DFT results

[DFT (r2SCAN)] AuCaBa₂O₆ (space group Fm3̄m), 197Au Mössbauer spectrum: quadrupole splitting (Au) = 0.00 mm/s